First-principles data

At the r2SCAN+rVV10 level, La1 N4 P1 Th1 [Pm, monoclinic] shows a formation energy from the elements of -1.55 eV atom⁻¹.
According to r2SCAN meta-GGA, the Sc-Ni-Ga compound ScNiGa5 [P4/mmm, tetragonal] has a spectral bandwidth of optical hyperbolicity of 0.00 eV, a chroma C* of 1, a L* value of 82, a CIELAB a* of -1, a color coordinate b* of 0.00 and a plasma energy (minimum over polarisation directions) of 4.02 eV.
At the DFT-LDA level, LiGa3 [Pm-3m] shows a D(E) averaged from about 0.2 eV below to about 0.2 eV above EF of 0.328 states/eV per atom and an average Fermi velocity of 12.70 10⁵ m/s.
According to DFT (PBEsol), Cd2PbS3 (cadmium lead sulfide) [I-4m2, tetragonal] (remark: doubtful: the cell is unstable against strain in DFT) has a stiffness matrix element C11 of 70.51 GPa, a stiffness matrix element C12 of 35.17 GPa, a stiffness matrix element C13 of 49.14 GPa, a stiffness matrix element C33 of 67.27 GPa and a stiffness matrix element C44 of -117.3 GPa.